{"compound": "Tm2Fe2Si2C", "space_group": "#12", "method": "r²SCAN", "total moment (4f moments not included) [μB per formula unit]": 0.00}
{"compound": "CaSn(BO3)2", "space_group": "#148", "method": "r²SCAN", "rms displacement of O along c at 298 K [Å]": 0.095, "u_rms,⊥c(O, 298 K) [Å]": 0.075}
{"compound": "Ba4InI2Br", "space_group": "#10", "method": "r2SCAN+rVV10", "Ba 5d PDOS at EF (states/eV/Ba atom)": 0.51, "In 5s PDOS at EF (states/eV/In atom)": 0.003, "In 5p PDOS at EF (states/eV/In atom)": 0.60, "I 5p PDOS at EF (states/eV/I atom)": 0.024, "Br 4p PDOS at EF (states/eV/Br atom)": 0.016}
{"compound": "Cs2U3MoO12", "space_group": "#166", "method": "r2SCAN+U shifted to the HSE06 gap", "computed offset of the absorption onset above the band gap [eV]": 0.60, "photon energy at which the direct absorption coefficient reaches 10 μm⁻¹ [eV]": 2.24, "α at 589 nm (direct transitions only) [per μm]": 3.8, "ideal PCE at 0.5 μm absorber thickness (direct transitions only) [%]": 16.8}
{"compound": "ScTaNb2C4", "space_group": "#10", "method": "r²SCAN", "Sc 3d PDOS at EF (states/eV/Sc atom)": 0.18, "Ta 5d PDOS at EF (states/eV/Ta atom)": 0.33, "Nb 4d PDOS at EF (states/eV/Nb atom)": 0.53, "C 2p PDOS at EF (states/eV/C atom)": 0.16}
{"compound": "SbO(AsO4)", "space_group": "#19", "system": "V_O, site 4a: 0.19 0.02 0.81", "method": "r2SCAN with HSE06 band edges", "ZPL energy for hole capture by the -1 charge state [eV]": 3.58, "dFC (hole capture, initial charge state -1) [eV]": 0.80, "⟨ħω⟩ (h⁺ capture, initial q = -1) [meV]": 71, "classical barrier ΔEb for non-radiative hole capture in the -1 charge state [eV]": 2.42, "PL peak position for radiative hole capture by the -1 charge state [eV]": 2.78, "emission FWHM at 300 K for hole capture in charge state -1 [eV]": 0.60}
{"compound": "HgZnGe2Bi4", "space_group": "#82", "method": "GGA-PBEsol", "V/N [Å^3/atom]": 32.8}
{"compound": "EuAg2Si2", "space_group": "#139", "method": "r²SCAN", "Vzz at the Si nucleus [×10²¹ V/m²]": 0.24, "EFG asymmetry (Si)": 0.18}
{"compound": "Li8CoO6", "space_group": "#185", "method": "derived from displacements and Berry phases for the dielectric response (r2SCAN+U)", "mean infrared-active phonon frequency [cm⁻¹]": 392}
{"compound": "HfNi2Pt", "space_group": "P4/mmm", "method": "r²SCAN", "E_f [eV per atom]": -0.74}
{"compound": "NaAg2RhF6", "space_group": "#148", "method": "HSE06", "computed energy band gap [eV]": 3.79}
{"compound": "ZnGaAl5", "space_group": "P4/mmm", "method": "r²SCAN", "imaginary dielectric function ε2 (interband only) at 0.5 eV": 154, "imaginary dielectric function ε2 (interband only) at 0.75 eV": 95, "imaginary dielectric function ε2 (interband only) at 1 eV": 45, "imaginary dielectric function ε2 (interband only) at 1.25 eV": 34, "imaginary dielectric function ε2 (interband only) at 1.5 eV": 31, "imaginary dielectric function ε2 (interband only) at 2 eV": 33}
{"compound": "BaGeOF4", "space_group": "#57", "system": "O_i", "method": "r2SCAN with HSE06 band edges", "E_CBM - E(2+/+) [eV]": 6.18, "E(+/0) - E_VBM [eV]": 1.30, "donor ionization energy (+/0) [eV]": 4.98, "E(0/2-) - E_VBM [eV]": 3.48, "E_CBM - E(0/2-) [eV]": 2.80}
{"compound": "Pm-3n Nb3Sn(110) on R-3m RbDyO2(10-14)", "method": "r2SCAN+rVV10", "remark": "this method failed a lab check: work of separation", "work of interfacial separation [J m-2]": 1.51}
{"compound": "TlSn2(PO4)3", "space_group": "#167", "method": "r²SCAN", "mean Bader effective charge QB of Tl [e]": 0.87, "mean Bader effective charge QB of Sn [e]": 2.80, "mean Bader effective charge QB of P [e]": 3.92, "mean Bader effective charge QB of O [e]": -1.52}
{"compound": "ordered Sc0.125Al0.875N", "space_group": "#8", "system": "electron carriers", "method": "HSE06 + SOC", "max. power factor/τ (T = 300 K) [×10¹⁰ W/(m K² s)]": 4.5, "max. power factor/τ (T = 600 K) [×10¹⁰ W/(m K² s)]": 18, "max. power factor/τ (T = 900 K) [×10¹⁰ W/(m K² s)]": 35}
{"compound": "Cd7S4Se3", "space_group": "#160", "system": "V_Cd⁰ (site 3 of 7), 42-atom simulation cell", "method": "GGA-PBEsol", "computed largest gap near EF [eV]": 0.602, "computed energy gap between occupied and unoccupied states [eV]": 0.000}
{"compound": "In2GeS", "space_group": "#122", "method": "r2SCAN + SOC", "remark": "The undoped crystal's own electrons and holes change the coefficient by 10 μV/K or more up to 10¹⁹ per cm³ at 600 K and up to 10²⁰ at 900 K, and the second set's often at heavier doping and lower temperature too. Those values, of which some even have their sign reversed, hang on the gap, and on giving electrons and holes the same relaxation time. r2SCAN usually makes a gap too narrow. HSE06 gives these bands a gap of 0.70 eV", "conductivity-to-relaxation-time ratio (undoped, a direction, 300 K) [×10¹⁸ per Ω m s]": 0.0013, "conductivity-to-relaxation-time ratio (undoped, a direction, 600 K) [×10¹⁸ per Ω m s]": 0.16, "conductivity-to-relaxation-time ratio (undoped, a direction, 900 K) [×10¹⁸ per Ω m s]": 0.87, "conductivity-to-relaxation-time ratio (undoped, c direction, 300 K) [×10¹⁸ per Ω m s]": 0.0014, "conductivity-to-relaxation-time ratio (undoped, c direction, 600 K) [×10¹⁸ per Ω m s]": 0.18, "conductivity-to-relaxation-time ratio (undoped, c direction, 900 K) [×10¹⁸ per Ω m s]": 0.96}
{"compound": "ZrTaN", "space_group": "P4/nmm", "method": "GGA-PBEsol", "shear modulus μ [GPa]": 98, "modulus of elasticity in tension [GPa]": 258}
{"compound": "La3Ag2Sn", "space_group": "#65", "method": "r²SCAN", "La–Ag nearest-neighbor distance [Å]": 3.30, "La–Sn nearest-neighbor distance [Å]": 3.35}
{"compound": "GaPOS3", "space_group": "#1", "method": "r²SCAN", "shear modulus μ [GPa]": 20.1, "modulus of elasticity in tension [GPa]": 48.7, "Poisson's ratio (μ)": 0.21, "density ρ [g/cm^3]": 2.79, "B [GPa]": 26.1, "elastic anisotropy (universal index)": 2.1}
{"compound": "PbMn4Se2Te3", "space_group": "#119", "method": "r²SCAN", "E_f [eV per atom]": -0.60}
{"compound": "V5WAl2", "space_group": "P-4m2", "method": "r²SCAN", "average Bader volume per V atom [Å^3]": 12.7, "average Bader volume per W atom [Å^3]": 24.4, "average Bader volume per Al atom [Å^3]": 12.2}
{"compound": "tantalum pentafluoride", "space_group": "#9", "method": "r2SCAN+rVV10 shifted to the HSE06 gap", "zero-frequency electronic refractive index": 1.58, "electronic part of the relative permittivity (εel)": 2.50, "n(589 nm)": 1.59, "Δn(λ → ∞)": 0.082, "birefringence value (Δn) at λ = 589 nm": 0.087, "νd": 64}
{"compound": "NiV2Te2O10", "space_group": "P-1", "system": "at 300 K", "method": "r2SCAN+U", "wavenumber below which vibrational modes carry 50% of the heat current [cm⁻¹]": 62, "wavenumber below which vibrational modes carry 90% of the heat current [cm⁻¹]": 243}
{"compound": "Cd2GeSiP4", "space_group": "#82", "system": "Si_Ge, optimal growth conditions for forming the defect", "method": "r2SCAN with HSE06 band edges", "energy of defect formation with the Fermi level at the gap centre [eV]": 0.01}
{"compound": "K3Na3ScBr8", "space_group": "#166", "method": "r2SCAN+rVV10", "electron density-of-states effective mass [m0]": 7.0, "conduction band effective density of states Nc at 300 K [cm^-3]": 4.6e+20, "splitting between the lowest CB and the next like-spin CB [eV]": 0.00, "energy offset to the CBM of the other spin channel [eV]": 0.08, "effective mass of holes [m0]": 17, "m*_DOS,h [m0]": 10}
{"compound": "(10-11)-oriented SrAg2Te2 surface", "space_group": "#164", "system": "thickness t = 7.1 Å", "method": "LDA", "surface electron affinity [eV]": 3.24}
{"compound": "LaFeO4", "space_group": "#141", "method": "r2SCAN+U", "bulk modulus K [GPa]": 105}
{"compound": "Si0.4375Ge0.5625/Si heterostructure on Si(110)", "method": "HSE06 + SOC", "Ec(second layer) - Ec(first layer) [eV]": -0.123, "Ev(first layer) - Ev(second layer) [eV]": 0.606, "computed band gap Eg of the first layer [eV]": 0.640, "computed band gap Eg of the second layer [eV]": 1.123}
{"compound": "amorphous O0.625Al0.25Hf0.125", "system": "As_Hf", "method": "HSE06", "remark": "this method failed its lab check; a learned potential made the glass", "σ[ε(+1/0)] over sites, level referenced to the VBM [eV]": 0.41, "σ[ε(0/-1)] over sites, level referenced to the VBM [eV]": 0.29, "σ[ε(+1/-1)] over sites, level referenced to the VBM [eV]": 0.29}
{"compound": "C8H12N2O2", "space_group": "#14", "method": "r2SCAN+rVV10", "C44 [GPa]": 19.0, "C55 [GPa]": 5.2, "C66 [GPa]": 5.9, "C15 [GPa]": 1.0, "C25 [GPa]": 2.3, "C35 [GPa]": 3.6}